{"compound": "BaSrPdAu", "space_group": "Amm2, orthorhombic", "method": "r²SCAN", "Drude plasma frequency [eV]": 3.55, "Fermi-surface rms average of v_F [×10⁵ m/s]": 5.86, "bulk resistivity × electron mean free path [×10⁻¹⁶ Ω m²]": 23.9, "min. plasma freq. [eV]": 3.17, "largest principal plasma frequency [eV]": 3.90, "product of resistivity and electron mean free path along the most favourable axis [×10⁻¹⁶ Ω m²]": 21.1}
{"compound": "MgAgGa14", "space_group": "P4/mmm, tetragonal", "method": "r²SCAN", "Drude plasma frequency [eV]": 8.22, "Fermi-surface rms average of v_F [×10⁵ m/s]": 12.1, "bulk resistivity × electron mean free path [×10⁻¹⁶ Ω m²]": 9.38, "min. plasma freq. [eV]": 7.56, "largest principal plasma frequency [eV]": 8.54, "product of resistivity and electron mean free path along the most favourable axis [×10⁻¹⁶ Ω m²]": 8.83}